Computed values

| Formula | Space group | Method | Unit cell volume (8 atoms) [Å³] |
|---|---|---|---|
| PSc<sub>2</sub>Se | Pmmn | PET-OMat-S (machine-learned potential) | 157.9 |